We ran r²SCAN on MgNbIrCu (F-43m) and found that its imaginary part of the dielectric constant due to interband transitions at 0.5 eV is 31, its imaginary part of the dielectric constant due to interband transitions at 0.75 eV is 30, its imaginary part of the dielectric constant due to interband transitions at 1 eV is 40, its imaginary part of the dielectric constant due to interband transitions at 1.25 eV is 28, its imaginary part of the dielectric constant due to interband transitions at 1.5 eV is 20 and its imaginary part of the dielectric constant due to interband transitions at 2 eV is 30.
When ordered ScIn1.5Al0.5 (Cmmm) is calculated with r²SCAN, the imaginary part of the dielectric constant due to interband transitions at 0.5 eV is 62, the imaginary part of the dielectric constant due to interband transitions at 0.75 eV is 49, the imaginary part of the dielectric constant due to interband transitions at 1 eV is 36, the imaginary part of the dielectric constant due to interband transitions at 1.25 eV is 26, the imaginary part of the dielectric constant due to interband transitions at 1.5 eV is 28 and the imaginary part of the dielectric constant due to interband transitions at 2 eV is 25.